DFT results

compound; symmetry; method; wire-grid extinction ratio at 193 nm [dB]; wire-grid transmittance at 193 nm [%]
Cd15Nd4S21; P31m; Meep, on r2SCAN with the gap of HSE06; 39.6; 26